Cu4Si2SeSTe4 [Cm]
functional: r2SCAN
unit cell volume: 563.9 Å³
number of formula units Z: 2

CaNNiP [P4/nmm]
functional: r2SCAN
unit cell volume: 107.5 Å³
number of formula units Z: 2

HfZrGe2O8 [C2/m]
functional: SevenNet-0 (machine-learned potential)
cell volume: 280.5 Å³
number of atoms in the cell: 24

Be4CdMgTe6 [P3m1]
functional: r2SCAN
unit cell volume: 315.9 Å³
number of formula units Z: 1

La2Tc3O9 [Imma]
functional: HSE06
volume of the unit cell: 724.1 Å³
number of atoms in the cell: 56

CdTe6Zn5 [R3m]
functional: Stillinger-Weber (force field)
cell volume (hexagonal axes): 1053 Å³
number of atoms in the cell: 36

HfMgNa2Te4 [P2/m]
functional: r2SCAN
unit cell volume (Z = 1): 231.3 Å³

BiI2LaO2 [P4mm]
functional: optB86b-vdW
cell volume: 152.4 Å³
number of atoms in the cell: 6

W6PdIr [Pm-3]
functional: PET-OMat-S (machine-learned potential)
cell volume V (Z = 1): 127.0 Å³

CrNaSe2 [R-3m]
functional: PET-OMat-S (machine-learned potential)
cell volume V (hexagonal axes): 253.6 Å³
number of formula units Z: 3

Ru3V2Zn [P4/mmm]
functional: PBEsol
unit cell volume (6 atoms): 78.88 Å³

TaNi6Sn [P4/mmm]
functional: HSE06
cell volume: 97.90 Å³
number of atoms in the cell: 8

Fe5S8V [Pm]
functional: PET-OMat-S (machine-learned potential)
volume of the conventional unit cell: 221.3 Å³
number of atoms in the cell: 14

CCuNbO5 [P4mm]
functional: r2SCAN+rVV10
unit-cell volume (8 atoms): 113.7 Å³

BeMn3Te4 [P-4m2]
functional: SevenNet-l3i5 (machine-learned potential)
unit-cell volume (Z = 1): 237.9 Å³

Ag2ZnSiS4 [Pc]
functional: MACE-MPA-0 (machine-learned potential)
cell volume: 343.6 Å³
number of atoms in the cell: 16
volume per atom: 21.48 Å³

TmHg2 [P6/mmm]
functional: r2SCAN
volume of the unit cell: 68.91 Å³
number of formula units Z: 1

VPd2Al [Fm-3m]
functional: SCAN+rVV10
remark: not the ground state
unit cell volume (Z = 4): 229.4 Å³

InNZr3 [C2/m]
functional: r2SCAN
unit cell volume (Z = 4): 378.4 Å³

ClF6K [R-3]
functional: r2SCAN
unit cell volume (hexagonal axes): 331.0 Å³
number of atoms in the cell: 24
volume per atom: 13.79 Å³

LiSr2BrO6 [Fm-3m]
functional: r2SCAN
unit-cell volume: 462.4 Å³
number of atoms in the cell: 40

Pt7In [Fm-3m]
functional: r2SCAN
volume of the conventional unit cell (Z = 4): 503.0 Å³

Al3InSe5 [R32]
functional: HSEsol
volume of the unit cell (hexagonal axes, Z = 12): 2811 Å³

Fe3Y [R-3m]
functional: MS2
conventional cell volume (hexagonal axes): 536.4 Å³
number of formula units Z: 9